Calculated properties

Ca2CdSeO6 (space group Fm-3m) by SCAN → volume 12.2 A^3/atom
zirconium tin phosphide (Zr5SnP2) (space group I4/mcm) by DFT (r2SCAN) → volume 19.7 A^3/atom
Ti2BO (space group R-3m) by DFT (r2SCAN) → volume 10.2 A^3/atom
strontium aluminum gallium telluride (SrAlGaTe4) (space group I222) by r²SCAN+D3(BJ) → volume 32.7 A^3/atom